Computed values

Sn4O7 (No. 84) | r2SCANh | cell volume (44 atoms) 581.7 Å³ | volume per atom 13.22 Å³
MgZrAuPd (F-43m) | WC | cell volume 284.1 Å³ | number of atoms in the cell 16
rock-salt cadmium oxide | optB88-vdW | cell volume (8 atoms) 109.2 Å³
La4ZrSi2O12 (R-3) | r²SCAN | cell volume (hexagonal axes) 673.9 Å³ | number of atoms in the cell 57
HfPtAu7 (Imm2) | SG4 | cell volume 306.1 Å³ | number of atoms in the cell 18 | volume per atom 17.00 Å³
Fe2TeF4 (I4/mmm) | r2SCAN+U | cell volume (14 atoms) 335.3 Å³
Cu2ZnSiTe2S2 (No. 5) | r²SCAN | cell volume (Z = 2) 350.1 Å³
ideal β-cristobalite germanium dioxide | r²SCAN | cell volume 498.6 Å³ | number of atoms in the cell 24
Sc3Ni5B2 (P4/mbm) | r²SCAN | cell volume 245.8 Å³ | number of atoms in the cell 20
cubic Laves phase CaIr2 | r²SCAN | cell volume 427.0 Å³ | number of formula units Z 8
Sc5AlN6 (Pmmm) | r²SCAN | cell volume 130.9 Å³ | number of formula units Z 1
Hf4CS (No. 160) | r²SCAN | cell volume (hexagonal axes) 948.8 Å³ | number of formula units Z 9
Ta2Si4C7 (No. 164) | PBE | cell volume 142.0 Å³ | number of formula units Z 1
Ba2MgSeO6 (No. 225) | PET-OMAD-S (machine-learned potential) | cell volume 500.6 Å³ | number of formula units Z 4
In6NP2As3 (No. 156) | LDA | cell volume 294.0 Å³ | number of atoms in the cell 12
IGZO (No. 160) | PBEsol+D3(BJ) | cell volume (hexagonal axes, Z = 3) 241.3 Å³